| Formula | Symmetry | System | Theory | Remark | Result |
|---|---|---|---|---|---|
| MgPtAuZn | F-43m, #216 | - | r2SCAN meta-GGA | - | orbital-resolved DOS at E<sub>F</sub> for Pt 5d (eV⁻¹ per Pt atom) 0.25; orbital-resolved DOS at E<sub>F</sub> for Au 5d (eV⁻¹ per Au atom) 0.067; orbital-resolved DOS at E<sub>F</sub> for Zn 3d (eV⁻¹ per Zn atom) 0.006 |
| InMnP | P4/nmm, #129 | on the lattice of MgMnP | HSE06 hybrid DFT | doubtful | lowest q = 0 optical phonon frequency ν<sub>opt</sub> (minus sign if imaginary) 87.57 1/cm |
| tetragonal CHN | - | at 2 GPa | PBEsol+D3(BJ) | - | effective mass of electrons 1.74 m_e |
| Ba<sub>3</sub>SrIn<sub>4</sub> | P4/mmm, #123 | - | r2SCAN meta-GGA | - | minimum strontium–indium bond distance d<sub>min</sub> 3.52 Å; minimum barium–indium bond distance d<sub>min</sub> 3.67 Å |
| CeGd<sub>3</sub>N<sub>4</sub> | P2/c, #13 | - | HSE06 hybrid DFT | - | computed E<sub>g</sub> 0.00 eV |
| AlSb<sub>1−x</sub>As<sub>x</sub> (x = 0.636) | F-43m, #216 | chemically disordered alloy | r²SCAN+rVV10 | - | mean nearest-neighbor Al–Sb bond distance 2.63 Å; mean nearest-neighbor Al–As bond distance 2.48 Å |
| LaPd<sub>5</sub> | P6/mmm, #191 | - | r2SCAN meta-GGA | - | average volume of lanthanum atoms by Bader partitioning 21.0 Å³; average volume of palladium atoms by Bader partitioning 17.9 Å³ |
| CaAg<sub>2</sub>GeS<sub>4</sub> | I-42m, #121 | - | r2SCAN meta-GGA | - | energy above the convex hull 37 meV atom⁻¹; cohesive energy 3.75 eV/atom; volumetric mass density 4.38 g/cm^3 |
| CaIr<sub>2</sub>O<sub>6</sub> (10-11) surface | P-31m, #162 | 6.6 Å film | HSE06 hybrid DFT | doubtful | surface ionization potential 6.20 eV |
| non-crystalline 33.7SnO<sub>2</sub>–33.7ZnO–16.3In<sub>2</sub>O<sub>3</sub>–16.3GeO<sub>2</sub> (mol%) | - | - | r²SCAN+rVV10 | a learned potential made the glass | specific mass 6.13 g/cm^3 |
| AgGaSiS<sub>4</sub> | I-4, #82 | substitutional nitrogen impurity at the sulfur site (N<sub>S</sub>) | DD-RSH-CAM | - | (0/−1) thermodynamic transition level above the valence band edge 1.40 eV; (0/−1) thermodynamic transition level below the conduction band edge 2.88 eV |
| Ti<sub>3</sub>SiC<sub>2</sub> (0001)/AgAlS<sub>2</sub> (103) interface | - | - | r²SCAN+rVV10 | - | shortest interfacial contact distance 2.38 Å; interface dipole (ID) 0.21 eV |
| ScIn(BO3)2 | R-3 | V on Sc's site | r²SCAN with HSE06 band edges | further charges may be stable | unpaired electron number in the q = +2 state 0.00; unpaired electron number in the q = +1 state 1; unpaired electron number in the q = 0 state 2; unpaired electron number in the q = -1 state 3 |
| Y<sub>4</sub>Bi<sub>3</sub>Te | I4/mmm, #139 | - | r²SCAN+rVV10 | - | orbital-resolved DOS at E<sub>F</sub> for Y 4d (eV⁻¹ per Y atom) 0.41; orbital-resolved DOS at E<sub>F</sub> for Bi 6s (eV⁻¹ per Bi atom) 0.002; orbital-resolved DOS at E<sub>F</sub> for Bi 6p (eV⁻¹ per Bi atom) 0.074; orbital-resolved DOS at E<sub>F</sub> for Te 5s (eV⁻¹ per Te atom) 0.002; orbital-resolved DOS at E<sub>F</sub> for Te 5p (eV⁻¹ per Te atom) 0.046 |
| Ba<sub>3</sub>Sr<sub>5</sub>MnTi<sub>7</sub>O<sub>24</sub> | Cm, #8 | - | r²SCAN+U | - | principal component of the electric field gradient at the manganese site -0.38 ×10²¹ V/m²; η<sub>Q</sub>(Mn) 0.26; Mn quadrupolar coupling constant C<sub>Q</sub> (absolute value) 3.05 MHz; highest nuclear quadrupole resonance frequency of manganese 0.903 MHz |
| Ag3AsSe4 | I-42m | - | r²SCAN+rVV10 | - | ε<sub>2</sub>^inter(0.5 eV) 3.8; ε<sub>2</sub>^inter(0.75 eV) 5.0; ε<sub>2</sub>^inter(1 eV) 11; ε<sub>2</sub>^inter(1.25 eV) 11; ε<sub>2</sub>^inter(1.5 eV) 6.1; ε<sub>2</sub>^inter(2 eV) 2.9 |
| trigonal La<sub>2</sub>O<sub>3</sub> (0001)/CdTe (100) interface | - | - | r²SCAN+rVV10 | - | W<sub>sep</sub> 0.447 J/m2; shortest interfacial contact distance 2.27 Å; interface dipole (ID) -0.889 eV |
| HfRuGa<sub>5</sub> | P4/mmm, #123 | - | r2SCAN meta-GGA | - | ε<sub>1</sub> at 633 nm 0.81; imaginary permittivity ε″ at 633 nm 19 |
| BaMg<sub>2</sub>Pb<sub>2</sub> | P4/nmm, #129 | electron carriers | HSE06 + SOC | - | maximum PF/τ at 900 K 46 ×10¹⁰ W/(m K² s) |
| Ta<sub>2</sub>O<sub>3</sub>(SeO<sub>4</sub>)<sub>2</sub> | R-3m, #166 | - | r²SCAN+rVV10 shifted to the HSE06 gap | - | direct optical absorption onset E<sub>onset</sub> at 1 μm⁻¹ 4.66 eV; computed absorption threshold measured from the band-gap energy 0.20 eV; direct optical absorption onset E<sub>onset</sub> at 10 μm⁻¹ 4.78 eV; α<sub>dir</sub>(589 nm) 0.00 per μm; limiting efficiency of a 0.5-micrometre-thick solar cell based on the direct absorption spectrum 0.0 % |
| Ca4PtCu3 | Pmm2 | - | r2SCAN meta-GGA | metallic, and in good metals electrons carry most of the heat | Pugh's ductility index (B/G) 1.95; longitudinal sound velocity 3.99 km/s; speed of sound (transverse waves) 2.20 km/s; mean acoustic wave velocity 2.46 km/s; characteristic Debye temperature Θ 256 K; theoretical minimum κ<sub>L</sub> 0.57 W/(m K) |
| Li<sub>2</sub>(UO<sub>2</sub>)<sub>3</sub>(P<sub>2</sub>O<sub>7</sub>)<sub>2</sub> | P-1, #2 | - | r2SCAN meta-GGA | - | elastic tensor component C<sub>45</sub> 10.6 GPa; elastic tensor component C<sub>46</sub> -6.9 GPa; elastic tensor component C<sub>56</sub> -6.0 GPa |
| Co<sub>3</sub>GaGe<sub>2</sub> (20-21) surface | P6/mmm, #191 | - | r2SCAN meta-GGA | - | E<sub>surf</sub> 1.67 J/m2 |
| Sc2Rh3Al9 | C2/c | - | r²SCAN, from the Fermi surface | - | mean plasma frequency 3.24 eV |
| TlHg<sub>2</sub>Cl<sub>4</sub> | P1, #1 | - | r²SCAN+rVV10 | - | minimum mercury–chlorine bond distance d<sub>min</sub> 2.40 Å; minimum thallium–chlorine bond distance d<sub>min</sub> 3.07 Å |
| Ca5Sn3S11 | P-1 | - | r²SCAN+rVV10 | - | electron effective mass at 5° from [1−1−1] 0.46 m_e; electron effective mass at 26° from [101] 1.1 m_e; effective electron mass along a direction 23° from [010] 1.4 m_e |
| Sr<sub>3</sub>YIrO<sub>6</sub> | R-3c, #167 | - | r2SCAN meta-GGA | - | hole effective mass in the Fröhlich model 3.9 m_e; Fröhlich effective mass for electrons 2.2 m_e |
| La<sub>2</sub>Pd<sub>3</sub>InGa<sub>4</sub> | P-4m2, #115 | - | r2SCAN meta-GGA | - | ε<sub>2</sub>^inter(3 eV) 8.8; ε<sub>2</sub>^inter(5 eV) 7.1 |
| Ag<sub>16</sub>ScAl<sub>15</sub>Se<sub>8</sub>S<sub>24</sub> | P1, #1 | - | r²SCANh | - | atomic volume 22.2 Å³/atom |
| UIr<sub>2</sub>Si<sub>2</sub> | P4/nmm, #129 | - | r2SCAN meta-GGA | - | average U Bader charge 1.72 e; average Ir Bader charge -1.90 e; average Si Bader charge 1.04 e |
| InF2 | C2/c | (11-1) surface, ending in half a plane of In over F, from the bulk band edges | r2SCAN meta-GGA | - | surface ionization potential 5.57 eV |
| Pu<sub>2</sub>Cl<sub>3</sub>F<sub>2</sub> | C2/m, #12 | - | r2SCAN meta-GGA | - | effective valence band density of states (300 K) 1.9e+21 per cm³; ΔE to next VB (same spin) 0.27 eV |